- infinite-layer SrFeO2 (P4/mmm): hybrid DFT (HSE06) calculated least direct gap 2.13 eV, density 5.27 g/cm³